Computed values

r2SCAN run on Rb2La2IrO7 in R-3c finished: unit-cell volume (hexagonal axes) = 1140 Å³, number of atoms in the cell = 72
r2SCAN run on KLa5H5S4 in R3m finished: unit-cell volume (hexagonal axes, Z = 3) = 939.6 Å³
r2SCAN run on MnCo10Al9 in P1 finished: unit-cell volume (20 atoms) = 232.6 Å³
revTPSS run on vacancy-ordered double perovskite Cs2WCl6 finished: unit-cell volume = 1124 Å³, number of atoms in the cell = 36
rev-vdW-DF2 run on TeO2 in P4_2/mbc finished: unit-cell volume (24 atoms) = 382.0 Å³
r2SCAN run on beta-HfNBr finished: unit-cell volume (hexagonal axes) = 342.9 Å³, number of formula units Z = 6
EAM (force field) run on Co7Ni5 in Pmm2 finished: unit-cell volume (12 atoms) = 132.6 Å³, volume per atom = 11.05 Å³
MACE-MPA-0 (machine-learned potential) run on TaSbO5 in I4mm finished: unit-cell volume (14 atoms) = 265.6 Å³
MACE-MPA-0 (machine-learned potential) run on Y2RhZn in P4/mmm finished: unit-cell volume = 86.12 Å³, number of atoms in the cell = 4
PBEsol run on Sc3In2Ga in P4/mmm finished: unit-cell volume (6 atoms) = 122.3 Å³
r2SCAN run on Zn2SnGeAs4 in I-4 finished: unit-cell volume = 382.4 Å³, number of formula units Z = 2
SevenNet-l3i5 (machine-learned potential) run on MoPt2-type VPt2 finished: unit-cell volume = 88.55 Å³, number of atoms in the cell = 6